SCAN predicts that γ-TiAl [P4/mmm] has a volume of the conventional unit cell of 32.06 Å³, a number of formula units Z of 1 and a volume per atom of 16.03 Å³. PBE predicts that Sb$_{2}$RuFeO$_{6}$ [R3] has a volume of the conventional unit cell (hexagonal axes, Z = 3) of 390.5 Å³. r²SCAN gives Er$_{6}$RuPd$_{2}$ [P$\bar{6}$2m] a volume of the conventional unit cell of 213.5 Å³, a number of formula units Z of 1 and a volume per atom of 23.72 Å³. CHGNet 0.3.0 (machine-learned potential) predicts that calcite-type scandium orthoborate has a volume of the conventional unit cell (hexagonal axes) of 308.9 Å³ and a number of atoms in the cell of 30. PET-OMat-S (machine-learned potential) predicts that CoRu$_{3}$Si$_{8}$ [R$\bar{3}$m] has a volume of the conventional unit cell (hexagonal axes, 36 atoms) of 527.4 Å³ and a volume per atom of 14.65 Å³. PET-OMat-S+D3(BJ) (machine-learned potential) gives tetragonal H$_{4}$NI a volume of the conventional unit cell of 156.4 Å³ and a number of formula units Z of 2. r2SCAN+U predicts that zinc-blende strontia [F$\bar{4}$3m] has a volume of the conventional unit cell (Z = 4) of 174.2 Å³. r2SCAN+U predicts that CaFeGe2O6 [C2/c] has a volume of the conventional unit cell of 486.8 Å³, a number of formula units Z of 4 and a volume per atom of 12.17 Å³.